ZnGe0.875Si0.125P2 in I-42d, no. 122, random substitutional alloy | r2SCAN | enthalpy of formation -0.3 eV per atom